zinkosite (anhydrous zinc sulfate), point defect Cu_i
functional: r2SCAN with HSE06 band edges
remark: further charges may be stable; By its imaginary polar vibration the perfect crystal would distort at 0 K, and these numbers are for the undistorted form
(3+/2+) level relative to the valence band maximum: 0.21 eV
(3+/2+) level's depth below the conduction band minimum: 6.02 eV
(2+/1+) level relative to the valence band maximum: 2.40 eV
(2+/1+) level's depth below the conduction band minimum: 3.83 eV

amorphous O0.5714Al0.2857Mg0.1429, point defect Sb_Al, mean over sites
functional: HSE06 hybrid DFT
remark: this method failed its lab check; a learned potential made the glass
(2+/1+) level relative to the valence band maximum: 2.70 eV
(2+/1+) level's depth below the conduction band minimum: 2.47 eV
(1+/0) level relative to the valence band maximum: 1.88 eV
(1+/0) level's depth below the conduction band minimum: 3.29 eV
(2+/0) level relative to the valence band maximum: 2.29 eV
(2+/0) level's depth below the conduction band minimum: 2.88 eV

4H-silicon carbide, Mg_Si-V_C complex
functional: r2SCAN meta-GGA
(1+/0) level relative to the valence band maximum: 0.07 eV
(0/1−) level relative to the valence band maximum: 1.83 eV
(1−/2−) level relative to the valence band maximum: 2.51 eV

Na2PtH6 (space group Fm-3m), point defect Cd_Na
functional: r2SCAN with HSE06 band edges
remark: further charges may be stable
(1+/0) level relative to the valence band maximum: 3.65 eV
(1+/0) level's depth below the conduction band minimum: 0.96 eV